{"compound": "Rb2CdP2O7", "space_group": "P21/c", "method": "DFT (r2SCAN)", "field gradient Vzz (Cd) [×10²¹ V/m²]": 5.02, "field gradient's asymmetry (Cd)": 0.18}